First-principles data

1. YInO3 (R-3c): r²SCAN field gradient Vzz (O) 4.26 ×10²¹ V/m², field gradient's asymmetry (O) 0.41, quadrupole coupling size (O) 2.64 MHz, highest NQR line (O) 0.768 MHz
2. NiCuS4 (P2_1/c, monoclinic), double counting: fixed, bands: r2scan, kelvin: 600: r2SCAN+DMFT at 600 K with a fixed double counting magnetic ions' share of the states at the poorer edge of the gap by DMFT, taken as 0 if there is no gap or a wide band sets it 0.00 %